First-principles data

[DFT (r2SCAN)] Sc5MgIn4 (Pmmm): distance to the convex hull = 26 meV per atom, cohesive energy (E_coh) = 3.61 eV per atom, density of states at the Fermi energy = 0.55 per eV per atom, bare Sommerfeld coefficient = 12.9 mJ/(mol K²), mass per unit volume = 5.24 g/cm3
[r²SCAN+U] AmTiSi3O9 (P-6c2): distance to the convex hull = 39 meV per atom, density of states at the Fermi energy = 0.32 per eV per atom, bare Sommerfeld coefficient = 10.6 mJ/(mol K²), mass per unit volume = 4.79 g/cm3, ΔE_f with SOC = -3.165 eV per atom
[DFT (r2SCAN)] Sc12Ni5Ga (Immm): distance to the convex hull = 3 meV per atom, cohesive energy (E_coh) = 4.51 eV per atom, density of states at the Fermi energy = 0.91 per eV per atom, bare Sommerfeld coefficient = 38.3 mJ/(mol K²), mass per unit volume = 4.33 g/cm3
[DFT (r2SCAN)] BaPdPt2Ga4 (R-3m): distance to the convex hull = 86 meV per atom, cohesive energy (E_coh) = 4.31 eV per atom, density of states at the Fermi energy = 0.27 per eV per atom, bare Sommerfeld coefficient = 5.04 mJ/(mol K²), mass per unit volume = 9.67 g/cm3, ΔE_f with SOC = -0.681 eV per atom
[DFT (r2SCAN)] Ca4MgAg3 (P4/mmm): distance to the convex hull = 68 meV per atom, cohesive energy (E_coh) = 2.53 eV per atom, density of states at the Fermi energy = 0.86 per eV per atom, bare Sommerfeld coefficient = 16.32 mJ/(mol K²), mass per unit volume = 4.00 g/cm3
[r²SCAN+rVV10] Eu3Bi4S9 (Pnma): distance to the convex hull = 39 meV per atom, cohesive energy (E_coh) = 4.02 eV per atom, density of states at the Fermi energy = 0.61 per eV per atom, bare Sommerfeld coefficient = 23.2 mJ/(mol K²), mass per unit volume = 6.53 g/cm3, ΔE_f with SOC = -1.146 eV per atom
[DFT (r2SCAN)] La2IrSn2 (C2/m): distance to the convex hull = 50 meV per atom, cohesive energy (E_coh) = 5.15 eV per atom, density of states at the Fermi energy = 0.45 per eV per atom, bare Sommerfeld coefficient = 5.25 mJ/(mol K²), mass per unit volume = 8.27 g/cm3, ΔE_f with SOC = -0.843 eV per atom
[r²SCAN+rVV10] K3Cu2NpCl9 (C2/m): distance to the convex hull = 63 meV per atom, cohesive energy (E_coh) = 3.65 eV per atom, density of states at the Fermi energy = 0.17 per eV per atom, bare Sommerfeld coefficient = 5.9 mJ/(mol K²), mass per unit volume = 3.42 g/cm3, ΔE_f with SOC = -1.796 eV per atom
[DFT (r2SCAN)] Pt8SiB2 (C2/m): distance to the convex hull = 74 meV per atom, cohesive energy (E_coh) = 6.00 eV per atom, density of states at the Fermi energy = 0.34 per eV per atom, bare Sommerfeld coefficient = 8.8 mJ/(mol K²), mass per unit volume = 17.1 g/cm3, ΔE_f with SOC = -0.277 eV per atom
[DFT (r2SCAN)] Ba2Au7Al12 (P-6): distance to the convex hull = 67 meV per atom, cohesive energy (E_coh) = 3.88 eV per atom, density of states at the Fermi energy = 0.32 per eV per atom, bare Sommerfeld coefficient = 15.5 mJ/(mol K²), mass per unit volume = 8.14 g/cm3, ΔE_f with SOC = -0.523 eV per atom
[DFT (r2SCAN)] Sc10Bi3Sb3 (P-62m): distance to the convex hull = 21 meV per atom, cohesive energy (E_coh) = 4.24 eV per atom, density of states at the Fermi energy = 0.59 per eV per atom, bare Sommerfeld coefficient = 22.4 mJ/(mol K²), mass per unit volume = 6.35 g/cm3, ΔE_f with SOC = -0.804 eV per atom
[DFT (r2SCAN)] ThAgSn (P6_3/mmc): distance to the convex hull = 0.0 meV per atom, cohesive energy (E_coh) = 4.49 eV per atom, density of states at the Fermi energy = 0.54 per eV per atom, bare Sommerfeld coefficient = 3.84 mJ/(mol K²), mass per unit volume = 9.99 g/cm3, ΔE_f with SOC = -0.468 eV per atom